Fd-3m MgAl2O4(100) on Pnma SrRuO3(010); r²SCAN+rVV10 (remark: this method missed its lab check); static dielectric constant κ of the film's parent bulk crystal perpendicular to the interface 7.88; bulk electronic dielectric constant of the film material normal to the interface 2.94
Fm-3m HfO2(111) on HfS2 monolayer; r²SCAN+rVV10 (remark: this method missed its lab check); static dielectric constant κ of the film's parent bulk crystal perpendicular to the interface 31.9; bulk electronic dielectric constant of the film material normal to the interface 4.93
Fd-3m La2Zr2O7(110) on Fm-3m Al(110); r²SCAN+rVV10 (remark: this method missed its lab check); static dielectric constant κ of the film's parent bulk crystal perpendicular to the interface 28.1; bulk electronic dielectric constant of the film material normal to the interface 4.48
P-3m1 Mg(OH)2(0001) on Fm-3m TiN(100); r²SCAN+rVV10 (remark: this method missed its lab check); static dielectric constant κ of the film's parent bulk crystal perpendicular to the interface 4.10; bulk electronic dielectric constant of the film material normal to the interface 2.56
C2/c Ta2O5(111) on Fm-3m Ni(110); r²SCAN+rVV10 (remark: this method missed its lab check); static dielectric constant κ of the film's parent bulk crystal perpendicular to the interface 26.0; bulk electronic dielectric constant of the film material normal to the interface 5.01
Fm-3m ZrO2(111) on P63/mmc Co(0001); r²SCAN+rVV10 (remark: this method missed its lab check); static dielectric constant κ of the film's parent bulk crystal perpendicular to the interface 37.8; bulk electronic dielectric constant of the film material normal to the interface 5.33